Computed values

Formula & Symmetry & Method & Remark & Result \\
\hline
Sn$_{4}$AtI$_{7}$ & Cm & rVV10 & - & unit cell volume 1000 Å³; number of formula units Z 2 \\
Ti3Hg & Pm-3m & r²SCAN & - & volume of the conventional unit cell (Z = 1) 70.11 Å³ \\
zinc-blende magnesium selenide & F$\bar{4}$3m & PET-OMAD-S (machine-learned potential) & - & volume of the unit cell 209.2 Å³; number of atoms in the cell 8 \\
cubic spinel germanium(IV) nitride & - & revTPSS & - & volume of the conventional unit cell 564.5 Å³; number of atoms in the cell 56 \\
In$_{3}$AgSb$_{2}$Te$_{2}$ & P$\bar{4}$m2 & SevenNet-0 (machine-learned potential) & - & unit cell volume (Z = 1) 288.3 Å³ \\
V5Cr & P4/mmm & PET-OMat-S (machine-learned potential) & - & unit cell volume 78.49 Å³; number of formula units Z 1; volume per atom 13.08 Å³ \\
tetragonal tungstic oxide & P4/nmm & BLYP & - & unit-cell volume (8 atoms) 118.2 Å³ \\
Ga2ScB3N6 & P-62m & PET-OMat-S+D3(BJ) (machine-learned potential) & doubtful: it relaxed to a cell whose proportions differ from the given one's by over 8% & volume of the unit cell 156.0 Å³; number of atoms in the cell 12 \\
Au$_{3}$Ti$_{3}$C$_{2}$ & R$\bar{3}$m & r²SCAN & - & unit cell volume (hexagonal axes, Z = 3) 335.8 Å³ \\
BiW & P4/nmm & r2SCAN+rVV10 & - & unit cell volume 1955 Å³; number of atoms in the cell 80 \\
BiS$_{6}$ScY$_{2}$ & Ibca & r²SCAN & - & unit cell volume 2007 Å³; number of formula units Z 8 \\
Mg2AsN3 & Cmc21 & GGA-PBEsol & - & volume of the unit cell (24 atoms) 289.7 Å³ \\